DFT results

Compound & Symmetry & Theory & Result \\
\hline
VFeCo2 & P4/mmm & r2SCAN meta-GGA & interband part of Im ε(ω) at a photon energy of 3 eV 28; interband part of Im ε(ω) at a photon energy of 5 eV 6.6 \\
orthorhombic ZrCu5Al7 & Imm2, no. 44 & r2SCAN meta-GGA & interband part of Im ε(ω) at a photon energy of 0.5 eV 82; interband part of Im ε(ω) at a photon energy of 0.75 eV 51; interband part of Im ε(ω) at a photon energy of 1 eV 37; interband part of Im ε(ω) at a photon energy of 1.25 eV 30; interband part of Im ε(ω) at a photon energy of 1.5 eV 28; interband part of Im ε(ω) at a photon energy of 2 eV 29 \\
hexagonal YRh3Sn2 & P6mm, no. 183 & r2SCAN meta-GGA & interband part of Im ε(ω) at a photon energy of 0.5 eV 29; interband part of Im ε(ω) at a photon energy of 0.75 eV 24; interband part of Im ε(ω) at a photon energy of 1 eV 46; interband part of Im ε(ω) at a photon energy of 1.25 eV 30; interband part of Im ε(ω) at a photon energy of 1.5 eV 22; interband part of Im ε(ω) at a photon energy of 2 eV 13 \\
tetragonal Y5Al3 & I4/mcm, no. 140 & r2SCAN meta-GGA & interband part of Im ε(ω) at a photon energy of 3 eV 10; interband part of Im ε(ω) at a photon energy of 5 eV 5.7 \\
WCoNiRu & Pmmm & r2SCAN meta-GGA & interband part of Im ε(ω) at a photon energy of 0.5 eV 71; interband part of Im ε(ω) at a photon energy of 0.75 eV 71; interband part of Im ε(ω) at a photon energy of 1 eV 60; interband part of Im ε(ω) at a photon energy of 1.25 eV 58; interband part of Im ε(ω) at a photon energy of 1.5 eV 59; interband part of Im ε(ω) at a photon energy of 2 eV 41 \\
orthorhombic Sc2NiPt2Cu & Ibam, no. 72 & r2SCAN meta-GGA & interband part of Im ε(ω) at a photon energy of 3 eV 15; interband part of Im ε(ω) at a photon energy of 5 eV 8.5 \\
tetragonal Ba2ZnGa7 & P-4m2, no. 115 & r2SCAN meta-GGA & interband part of Im ε(ω) at a photon energy of 3 eV 18; interband part of Im ε(ω) at a photon energy of 5 eV 5.7 \\
tetragonal ScPtAg2 & I4/mmm, no. 139 & r2SCAN meta-GGA & interband part of Im ε(ω) at a photon energy of 0.5 eV 8.5; interband part of Im ε(ω) at a photon energy of 0.75 eV 9.0; interband part of Im ε(ω) at a photon energy of 1 eV 12; interband part of Im ε(ω) at a photon energy of 1.25 eV 14; interband part of Im ε(ω) at a photon energy of 1.5 eV 14; interband part of Im ε(ω) at a photon energy of 2 eV 21 \\
ScTi4S8 & R-3m & r2SCAN meta-GGA & interband part of Im ε(ω) at a photon energy of 3 eV 3.8; interband part of Im ε(ω) at a photon energy of 5 eV 10 \\
La2AuZn3 & Fmmm & r2SCAN meta-GGA & interband part of Im ε(ω) at a photon energy of 0.5 eV 83; interband part of Im ε(ω) at a photon energy of 0.75 eV 48; interband part of Im ε(ω) at a photon energy of 1 eV 38; interband part of Im ε(ω) at a photon energy of 1.25 eV 32; interband part of Im ε(ω) at a photon energy of 1.5 eV 26; interband part of Im ε(ω) at a photon energy of 2 eV 13 \\
monoclinic Pd8Ag2Bi & C2/m, no. 12 & r2SCAN meta-GGA & interband part of Im ε(ω) at a photon energy of 0.5 eV 87; interband part of Im ε(ω) at a photon energy of 0.75 eV 64; interband part of Im ε(ω) at a photon energy of 1 eV 48; interband part of Im ε(ω) at a photon energy of 1.25 eV 35; interband part of Im ε(ω) at a photon energy of 1.5 eV 29; interband part of Im ε(ω) at a photon energy of 2 eV 19 \\
ThGeN & P21/m & r2SCAN meta-GGA & interband part of Im ε(ω) at a photon energy of 3 eV 11; interband part of Im ε(ω) at a photon energy of 5 eV 11 \\
ZrV2Al5 & I4/mmm & r2SCAN meta-GGA & interband part of Im ε(ω) at a photon energy of 0.5 eV 67; interband part of Im ε(ω) at a photon energy of 0.75 eV 48; interband part of Im ε(ω) at a photon energy of 1 eV 29; interband part of Im ε(ω) at a photon energy of 1.25 eV 24; interband part of Im ε(ω) at a photon energy of 1.5 eV 25; interband part of Im ε(ω) at a photon energy of 2 eV 22 \\
tetragonal V3Cr2Ga & P4/mmm, no. 123 & r2SCAN meta-GGA & interband part of Im ε(ω) at a photon energy of 0.5 eV 45; interband part of Im ε(ω) at a photon energy of 0.75 eV 29; interband part of Im ε(ω) at a photon energy of 1 eV 26; interband part of Im ε(ω) at a photon energy of 1.25 eV 26; interband part of Im ε(ω) at a photon energy of 1.5 eV 34; interband part of Im ε(ω) at a photon energy of 2 eV 24 \\
tetragonal Ag2CuSb & P4/mmm, no. 123 & r2SCAN meta-GGA & interband part of Im ε(ω) at a photon energy of 3 eV 13; interband part of Im ε(ω) at a photon energy of 5 eV 5.5 \\
cubic YScPdPt & F-43m, no. 216 & r2SCAN meta-GGA & interband part of Im ε(ω) at a photon energy of 3 eV 3.9; interband part of Im ε(ω) at a photon energy of 5 eV 12 \\